Simulation summary

Crystal; Space group; Functional; Result
TiFeSn; Pnma; r²SCAN; "principal EFG component V_zz at the Ti site -2.71 ×10²¹ V/m²; EFG asymmetry parameter η at the Ti site 0.01; abs(C_Q) for Ti 16.2 MHz; highest Ti NQR frequency 3.47 MHz; principal EFG component V_zz at the Fe site 5.89 ×10²¹ V/m²; EFG asymmetry parameter η at the Fe site 0.10"
zirconium molybdate (ZrMo₂O₈); P3̄m1; r²SCAN+rVV10 shifted to the HSE06 gap; "n(E ⊥ c) at 589 nm 2.09; refractive index n_c at 589 nm 2.13"
Cu₂ZrSe₂S; C2/m; r²SCAN; VB1–VB2 splitting 0.05 eV
Sr₄Fe₃RuO₁₂; P4/mmm; r²SCAN+U; "3d-projected electron count per Fe site in the occupied bands 5.6; centre of gravity of the occupied Fe 3d states with respect to the Fermi energy -6.27 eV; 4d-projected electron count per Ru site in the occupied bands 5.5; centre of gravity of the occupied Ru 4d states with respect to the Fermi energy -4.78 eV; 2p-projected electron count per O site in the occupied bands 5.1; centre of gravity of the occupied O 2p states with respect to the Fermi energy -3.00 eV"